Calculated properties

r2SCAN+rVV10, with polar phonons by Feynman's polaron gives Rb2PdSe2 (Immm) a mass of the electrons' large polaron of 0.887 mₑ.
PBEsol+DMFT at 1200 K with a fixed double counting predicts that cubic Fe7Ge (Im-3m) (double counting: fixed, kelvin: 1200) has a magnetic ions' share of the states at the poorer edge of the gap by DMFT, taken as 0 if there is no gap or a wide band sets it of 0.0 %.